Compound	Symmetry	Theory	Result	experimental value
CdSn4Se5	P3m1	r2SCAN+rVV10	density 5.85 g/cm^3; formation energy ΔEcp relative to the most competing phases 55 meV atom⁻¹; cohesion energy 3.34 eV per atom	-
Pb2Ni(PO4)2	P21/c	r2SCAN+U	elastic constant C46 1.3 GPa	-
ScP	P63/mmc	DFT-HSE06	calculated energy band gap 0.0 eV	ScP (Fm-3m): band gap 1.1 eV (p to d gap)
CaAl2O(BO3)2	R-3c	DFT-r2SCAN	optical dielectric constant 2.40; ionic part of the relative permittivity 3.15; refractive index n 1.55; optical birefringence 0.071; normal-incidence reflectivity from ε∞ 0.046; clamped-ion polarisability 11.9 Å³ per formula unit	-
K3Ce3US8	R-3m	r2SCAN+rVV10	mean Bader basin volume V_Bader of K 21.8 Å³; mean Bader basin volume V_Bader of Ce 20.8 Å³; mean Bader basin volume V_Bader of U 19.8 Å³; mean Bader basin volume V_Bader of S 35.3 Å³	-
CeRuS3	Pnma	r2SCAN shifted to the HSE06 gap	calculated optical absorption onset relative to Eg 0.11 eV; direct absorption onset at α = 10 μm⁻¹ 1.25 eV; direct absorption coefficient at 589 nm 45 per μm; η_max of an ideal 0.5 μm thick solar cell (direct transitions only) 29.1 %	-
P63/mmc CuAlO2(10-10) on R-3m Ba3As2O8(01-15)	-	r2SCAN+rVV10 with HSE06 band edges	valence-band offset (film minus the substrate) 2.75 eV; conduction-band offset (film minus the substrate) -0.0176 eV	-
Zr2SnC MAX phase	-	DFT-r2SCAN	mean surface energy of the equilibrium morphology 1.75 J m-2; Wulff area ratio A_{hkl}/A_total for the dominant form 42 %; equilibrium crystal shape (ECS) flatness 1; elongation of the equilibrium crystal shape 1.25; ECS sphericity 0.94; energy of formation for a particle 5 nanometres in size -0.627 eV per atom	-